First-principles data

rhombohedral Cd2MgSe4Zn (R3m)
functional: r2SCAN+D3(BJ)
unit cell volume (hexagonal axes): 628.8 Å³
number of atoms in the cell: 24

trigonal As2C2TiV3 (P3m1)
functional: DFT (PBEsol)
unit cell volume (8 atoms): 94.72 Å³